Computed values

Q: What does DFT-LDA give for Fe$_4$Pt$_4$Ni (space group I4/mmm)?
A: The magnetic moment is 12.98 μB per formula unit.

Q: What does r2SCAN+rVV10 give for NaBaSb (space group Pnma)?
A: The net moment is 0.00 μB per formula unit.